Calculations on CaY2Au2AgIn3 (space group Ima2) with DFT-r2SCAN yield a conventional cell volume of 831.8 Å³ and a number of formula units Z of 4. With PET-MAD-S 1.6 (machine-learned potential), we obtain for Cs2GeSnBr2Cl4 (space group I4/mmm) a conventional cell volume of 669.1 Å³, a number of formula units Z of 2 and a volume per atom of 33.45 Å³. With EAM (force field), we obtain for Ta5Al (space group Cmmm, no. 65) (remark: doubtful: it relaxed to a cell whose proportions differ from the given one's by over 8%) a conventional cell volume (12 atoms) of 217.8 Å³. With DFT-HSE06, we obtain for RbCrVO3F3 (space group P21/m, no. 11) a conventional cell volume (Z = 4) of 514.8 Å³. With rVV10, we obtain for Nb2MoReSe8 (space group P3m1, no. 156) a conventional cell volume of 265.8 Å³ and a number of formula units Z of 1. With DFT-PBE, we obtain for CuAl2B6 (space group R-3m, no. 166) a conventional cell volume (hexagonal axes) of 231.0 Å³ and a number of formula units Z of 3. Calculations on LaZnGeI (space group R-3m, no. 166) with PET-OMat-S+D3(BJ) (machine-learned potential) yield a conventional cell volume (hexagonal axes, 24 atoms) of 683.9 Å³ and a volume per atom of 28.50 Å³. With DFT-r2SCAN, we obtain for ZnCd3SSe2Te (space group P1, no. 1) a conventional cell volume of 221.8 Å³ and a number of formula units Z of 1. Calculations on CuVF6 (space group R-3) with DFT-r2SCAN yield a conventional cell volume (hexagonal axes, 24 atoms) of 283.6 Å³. With PET-MAD-S 1.6 (machine-learned potential), we obtain for ScGaN2 (space group P3m1, no. 156) a conventional cell volume (4 atoms) of 51.49 Å³ and a volume per atom of 12.87 Å³. With r2SCAN+rVV10, we obtain for MgS (space group Pm-3n) a conventional cell volume of 332.6 Å³ and a number of atoms in the cell of 12. Calculations on B3AlN2As2 (space group P3m1, no. 156) with DFT (LDA) yield a conventional cell volume (8 atoms) of 85.99 Å³ and a volume per atom of 10.75 Å³. With DFT-r2SCAN, we obtain for Cs2CaPuO6 (space group Fm-3m, no. 225) a conventional cell volume of 687.6 Å³, a number of atoms in the cell of 40 and a volume per atom of 17.19 Å³. Calculations on NbSiAs (space group P4/nmm, no. 129) with DFT-PBE yield a conventional cell volume of 97.95 Å³ and a number of formula units Z of 2. With WC, we obtain for rutile WO2 a conventional cell volume of 65.79 Å³ and a number of formula units Z of 2. Calculations on PdTe5 (space group P2/m, no. 10) with r2SCAN+rVV10 yield a conventional cell volume of 171.9 Å³ and a number of formula units Z of 1.